| formula | space group | functional | formation energy from the elements [eV atom⁻¹] | measured |
|---|---|---|---|---|
| monoclinic TiCu2Te3 | C2/m, monoclinic | PBE | -0.41 | - |
| rhombohedral TiHfSi | R3m, rhombohedral | PBEsol | -0.23 | - |
| shandite SnInCo3S2 | - | r2SCAN+rVV10 | -0.36 | - |
| hexagonal Li2Na | P6/mmm, hexagonal | PBE | 0.06 | - |
| galena (PbS) | Fm-3m | PET-MAD-S 1.6 (machine-learned potential) | -0.71 | formation enthalpy -100.4 kJ/mol (298 K) |
| KLa2Cu2As3 | R3m | r2SCAN | -1.05 | - |
| MnFeGaO4 | Imma | r2SCAN | -1.92 | - |
| Al4BSb3As2 | Cm | SevenNet-0 (machine-learned potential) | -0.12 | - |